Simulation summary

Formula, Space group, Theory, Density [g/cm^3], Energy relative to competing phases [meV per atom], Cohesive energy [eV atom⁻¹]
Pd3K2S4, Fddd, DFT-PBE, 3.97, -53, 3.53
InBiTl2S4, R-3m, DFT-r2SCAN, 6.94, 15, 3.17